Calculated properties

BiOI/HfNCl vdW heterojunction
functional: r2SCAN+rVV10 with HSE06 band edges
remark: this method failed a lab check: barrier for holes
VBO (HfNCl relative to BiOI): -0.698 eV

SnSe/MoSeS vdW heterojunction
functional: r2SCAN+rVV10 with HSE06 band edges
remark: this method failed a lab check: barrier for holes
VBO (MoSeS relative to SnSe): -1.397 eV

BiOCl/SnS2 vdW heterojunction
functional: r2SCAN+rVV10 with HSE06 band edges
remark: this method failed a lab check: barrier for holes
VBO (SnS2 relative to BiOCl): 0.801 eV

WTeS on SnSe
functional: r2SCAN+rVV10 with HSE06 band edges
remark: this method failed a lab check: barrier for holes
VBO (SnSe relative to WTeS): 1.20 eV

MoTe2/WSi2N4 vdW heterojunction
functional: r2SCAN+rVV10 with HSE06 band edges
remark: this method failed a lab check: barrier for holes
VBO (WSi2N4 relative to MoTe2): -0.666 eV

PtSSe on GeI2
functional: r2SCAN+rVV10 with HSE06 band edges
remark: this method failed a lab check: barrier for holes
VBO (GeI2 relative to PtSSe): -0.283 eV

PtTeS/HfSe2 vdW heterojunction
functional: r2SCAN+rVV10 with HSE06 band edges
remark: this method failed a lab check: barrier for holes
VBO (HfSe2 relative to PtTeS): 0.541 eV

MoxW1−xTe2 (x = 0.25)/MoS2 vdW heterojunction
functional: r2SCAN+rVV10 with HSE06 band edges
remark: this method failed a lab check: barrier for holes
VBO (MoS2 relative to Mo0.25W0.75Te2): -1.352 eV